Simulation summary

When Sn2Sb3As3 [Fmm2] is calculated with PBEsol, the conventional cell volume is 815.4 Å³ and the number of formula units Z is 4.
We ran r²SCAN+rVV10 on scheelite-type SrMoO4 [I41/a] and found that its unit cell volume is 344.9 Å³ and its number of atoms in the cell is 24.
We ran r²SCAN+rVV10 on Mn5PtAs2 [Pmm2] and found that its cell volume V is 245.1 Å³, its number of atoms in the cell is 16 and its volume per atom is 15.32 Å³.
When KS₂Sm [R3̄m, no. 166] is calculated with r²SCAN+rVV10, the unit cell volume (hexagonal axes) is 319.8 Å³ and the number of atoms in the cell is 12.
We ran r²SCAN on GeO₄Sn [Cmmm, no. 65] and found that its unit-cell volume is 128.0 Å³ and its number of formula units Z is 2.
We ran PBE on Cr₆GaSn₅Zr [P6̄m2, no. 187] and found that its cell volume V is 217.2 Å³ and its number of formula units Z is 1.
When CrOs₃Ru₂V₆ [Immm, no. 71] is calculated with PBEsol, the conventional cell volume (Z = 2) is 312.7 Å³.
We ran r²SCAN+U+rVV10 on FeO₆Se₂Sn [P1̄, no. 2] and found that its unit cell volume (Z = 8) is 1144 Å³ and its volume per atom is 14.30 Å³.